{"compound": "Ba1 Ca3 Pt1", "space_group": "I4mm, No. 107", "method": "r2SCAN+rVV10", "Drude plasma frequency [eV]": 1.15, "RMS Fermi velocity [×10⁵ m/s]": 2.20, "product of electrical resistivity ρ and carrier mean free path λ [×10⁻¹⁶ Ω m²]": 91.7, "ωp,min [eV]": 1.13, "ħω_p (max) [eV]": 1.18, "resistivity–mean free path product along the best axis [×10⁻¹⁶ Ω m²]": 89.3}
{"compound": "Ga11 Zn1", "space_group": "P6/mmm, No. 191", "method": "r2SCAN", "Drude plasma frequency [eV]": 10.16, "RMS Fermi velocity [×10⁵ m/s]": 14.0, "product of electrical resistivity ρ and carrier mean free path λ [×10⁻¹⁶ Ω m²]": 7.02, "ωp,min [eV]": 9.45, "ħω_p (max) [eV]": 10.50, "resistivity–mean free path product along the best axis [×10⁻¹⁶ Ω m²]": 6.80}
{"compound": "C1 Si1 Zr3", "space_group": "Cmcm, No. 63", "method": "r2SCAN", "Drude plasma frequency [eV]": 3.78, "RMS Fermi velocity [×10⁵ m/s]": 4.30, "product of electrical resistivity ρ and carrier mean free path λ [×10⁻¹⁶ Ω m²]": 15.2, "ωp,min [eV]": 2.93, "ħω_p (max) [eV]": 5.02, "resistivity–mean free path product along the best axis [×10⁻¹⁶ Ω m²]": 8.97}
{"compound": "B1 Mg2 P1 Pd6", "space_group": "P-1, No. 2", "method": "r2SCAN", "Drude plasma frequency [eV]": 3.86, "RMS Fermi velocity [×10⁵ m/s]": 4.89, "product of electrical resistivity ρ and carrier mean free path λ [×10⁻¹⁶ Ω m²]": 17.9, "ωp,min [eV]": 2.82, "ħω_p (max) [eV]": 4.50, "resistivity–mean free path product along the best axis [×10⁻¹⁶ Ω m²]": 14.3}
{"compound": "Ti3Mn2Pd", "space_group": "P4/mmm", "method": "r2SCAN", "Drude plasma frequency [eV]": 3.13, "RMS Fermi velocity [×10⁵ m/s]": 4.72, "product of electrical resistivity ρ and carrier mean free path λ [×10⁻¹⁶ Ω m²]": 25.1, "ωp,min [eV]": 2.59, "ħω_p (max) [eV]": 3.37, "resistivity–mean free path product along the best axis [×10⁻¹⁶ Ω m²]": 22.6}
{"compound": "CeFe4Al8", "space_group": "I4/mmm", "method": "r2SCAN", "Drude plasma frequency [eV]": 2.31, "RMS Fermi velocity [×10⁵ m/s]": 2.40, "product of electrical resistivity ρ and carrier mean free path λ [×10⁻¹⁶ Ω m²]": 23.9, "ωp,min [eV]": 2.26, "ħω_p (max) [eV]": 2.40, "resistivity–mean free path product along the best axis [×10⁻¹⁶ Ω m²]": 22.4}
{"compound": "YbAu2In4", "space_group": "P21/m", "method": "r2SCAN", "Drude plasma frequency [eV]": 4.25, "RMS Fermi velocity [×10⁵ m/s]": 6.68, "product of electrical resistivity ρ and carrier mean free path λ [×10⁻¹⁶ Ω m²]": 19.2, "ωp,min [eV]": 3.39, "ħω_p (max) [eV]": 5.20, "resistivity–mean free path product along the best axis [×10⁻¹⁶ Ω m²]": 12.6}
{"compound": "Al3 Ir1 Nb12", "space_group": "Pmmm, No. 47", "method": "r2SCAN", "Drude plasma frequency [eV]": 2.94, "RMS Fermi velocity [×10⁵ m/s]": 2.46, "product of electrical resistivity ρ and carrier mean free path λ [×10⁻¹⁶ Ω m²]": 15.0, "ωp,min [eV]": 2.71, "ħω_p (max) [eV]": 3.14, "resistivity–mean free path product along the best axis [×10⁻¹⁶ Ω m²]": 13.2}
{"compound": "LiGd2Ru", "space_group": "Fm-3m", "method": "r2SCAN", "Drude plasma frequency [eV]": 3.82, "RMS Fermi velocity [×10⁵ m/s]": 5.07, "product of electrical resistivity ρ and carrier mean free path λ [×10⁻¹⁶ Ω m²]": 18.0, "current spin polarisation P [%]": 62}
{"compound": "Ir3 Pt3 Zr10", "space_group": "P-62m, No. 189", "method": "r2SCAN", "Drude plasma frequency [eV]": 2.86, "RMS Fermi velocity [×10⁵ m/s]": 2.56, "product of electrical resistivity ρ and carrier mean free path λ [×10⁻¹⁶ Ω m²]": 16.8, "ωp,min [eV]": 2.15, "ħω_p (max) [eV]": 3.92, "resistivity–mean free path product along the best axis [×10⁻¹⁶ Ω m²]": 9.76}
{"compound": "Mg6 Ni5 Rh1", "space_group": "Cmmm, No. 65", "method": "r2SCAN", "Drude plasma frequency [eV]": 4.60, "RMS Fermi velocity [×10⁵ m/s]": 5.90, "product of electrical resistivity ρ and carrier mean free path λ [×10⁻¹⁶ Ω m²]": 15.9, "ωp,min [eV]": 4.24, "ħω_p (max) [eV]": 4.78, "resistivity–mean free path product along the best axis [×10⁻¹⁶ Ω m²]": 15.2}
{"compound": "Ag3 Mn3 S8 Ti1", "space_group": "R-3m, No. 166", "method": "r2SCAN", "Drude plasma frequency [eV]": 1.94, "RMS Fermi velocity [×10⁵ m/s]": 3.43, "product of electrical resistivity ρ and carrier mean free path λ [×10⁻¹⁶ Ω m²]": 51.0, "ωp,min [eV]": 1.65, "ħω_p (max) [eV]": 2.07, "resistivity–mean free path product along the best axis [×10⁻¹⁶ Ω m²]": 46.1}
{"compound": "Ag5Cl7", "space_group": "P-1", "method": "r2SCAN+rVV10", "Drude plasma frequency [eV]": 1.94, "RMS Fermi velocity [×10⁵ m/s]": 3.17, "product of electrical resistivity ρ and carrier mean free path λ [×10⁻¹⁶ Ω m²]": 43.9, "ωp,min [eV]": 0.20, "ħω_p (max) [eV]": 3.08, "resistivity–mean free path product along the best axis [×10⁻¹⁶ Ω m²]": 18.3}
{"compound": "Ga1 Ru2 V1", "space_group": "P4/mmm, No. 123", "method": "r2SCAN", "Drude plasma frequency [eV]": 4.08, "RMS Fermi velocity [×10⁵ m/s]": 4.21, "product of electrical resistivity ρ and carrier mean free path λ [×10⁻¹⁶ Ω m²]": 14.9, "ωp,min [eV]": 2.53, "ħω_p (max) [eV]": 4.66, "resistivity–mean free path product along the best axis [×10⁻¹⁶ Ω m²]": 11.7}
{"compound": "B2 Eu3 Ni13", "space_group": "P6/mmm, No. 191", "method": "r2SCAN", "Drude plasma frequency [eV]": 2.55, "RMS Fermi velocity [×10⁵ m/s]": 1.70, "product of electrical resistivity ρ and carrier mean free path λ [×10⁻¹⁶ Ω m²]": 18.0, "ωp,min [eV]": 2.45, "ħω_p (max) [eV]": 2.73, "resistivity–mean free path product along the best axis [×10⁻¹⁶ Ω m²]": 17.7}
{"compound": "Ni2 Y1 Zn5", "space_group": "Immm, No. 71", "method": "r2SCAN", "Drude plasma frequency [eV]": 5.37, "RMS Fermi velocity [×10⁵ m/s]": 6.23, "product of electrical resistivity ρ and carrier mean free path λ [×10⁻¹⁶ Ω m²]": 11.0, "ωp,min [eV]": 4.81, "ħω_p (max) [eV]": 5.96, "resistivity–mean free path product along the best axis [×10⁻¹⁶ Ω m²]": 9.05}
{"compound": "In1 Sc2 Sn3", "space_group": "I41/amd, No. 141", "method": "r2SCAN", "Drude plasma frequency [eV]": 4.29, "RMS Fermi velocity [×10⁵ m/s]": 6.30, "product of electrical resistivity ρ and carrier mean free path λ [×10⁻¹⁶ Ω m²]": 18.3, "ωp,min [eV]": 2.61, "ħω_p (max) [eV]": 4.92, "resistivity–mean free path product along the best axis [×10⁻¹⁶ Ω m²]": 14.1}
{"compound": "Cu1 Pd2 Zr1", "space_group": "Pmmn, No. 59", "method": "r2SCAN", "Drude plasma frequency [eV]": 4.80, "RMS Fermi velocity [×10⁵ m/s]": 6.09, "product of electrical resistivity ρ and carrier mean free path λ [×10⁻¹⁶ Ω m²]": 13.5, "ωp,min [eV]": 3.63, "ħω_p (max) [eV]": 5.32, "resistivity–mean free path product along the best axis [×10⁻¹⁶ Ω m²]": 11.1}
{"compound": "V5 Zn1", "space_group": "Cmmm, No. 65", "method": "r2SCAN", "Drude plasma frequency [eV]": 5.13, "RMS Fermi velocity [×10⁵ m/s]": 3.35, "product of electrical resistivity ρ and carrier mean free path λ [×10⁻¹⁶ Ω m²]": 7.01, "ωp,min [eV]": 2.94, "ħω_p (max) [eV]": 6.50, "resistivity–mean free path product along the best axis [×10⁻¹⁶ Ω m²]": 4.31}
{"compound": "Cu1 Ga1 Mg1 Rh1", "space_group": "F-43m, No. 216", "method": "r2SCAN", "Drude plasma frequency [eV]": 7.26, "RMS Fermi velocity [×10⁵ m/s]": 8.19, "product of electrical resistivity ρ and carrier mean free path λ [×10⁻¹⁶ Ω m²]": 8.03}
{"compound": "Ga2 Mo1 Ti8", "space_group": "Immm, No. 71", "method": "r2SCAN", "Drude plasma frequency [eV]": 2.08, "RMS Fermi velocity [×10⁵ m/s]": 1.97, "product of electrical resistivity ρ and carrier mean free path λ [×10⁻¹⁶ Ω m²]": 24.4, "ωp,min [eV]": 1.00, "ħω_p (max) [eV]": 2.82, "resistivity–mean free path product along the best axis [×10⁻¹⁶ Ω m²]": 13.6}
{"compound": "La8RuPd2", "space_group": "C2/m", "method": "r2SCAN", "Drude plasma frequency [eV]": 2.18, "RMS Fermi velocity [×10⁵ m/s]": 2.49, "product of electrical resistivity ρ and carrier mean free path λ [×10⁻¹⁶ Ω m²]": 27.5, "ωp,min [eV]": 2.04, "ħω_p (max) [eV]": 2.34, "resistivity–mean free path product along the best axis [×10⁻¹⁶ Ω m²]": 23.8}
{"compound": "Co1 Fe3 W2", "space_group": "P63/mmc, No. 194", "method": "r2SCAN", "Drude plasma frequency [eV]": 2.50, "RMS Fermi velocity [×10⁵ m/s]": 2.07, "product of electrical resistivity ρ and carrier mean free path λ [×10⁻¹⁶ Ω m²]": 17.9, "ωp,min [eV]": 2.36, "ħω_p (max) [eV]": 2.77, "resistivity–mean free path product along the best axis [×10⁻¹⁶ Ω m²]": 15.2}
{"compound": "Ti1 Zn13", "space_group": "C2/m, No. 12", "method": "r2SCAN", "Drude plasma frequency [eV]": 4.43, "RMS Fermi velocity [×10⁵ m/s]": 6.03, "product of electrical resistivity ρ and carrier mean free path λ [×10⁻¹⁶ Ω m²]": 17.3, "ωp,min [eV]": 3.90, "ħω_p (max) [eV]": 4.81, "resistivity–mean free path product along the best axis [×10⁻¹⁶ Ω m²]": 15.4}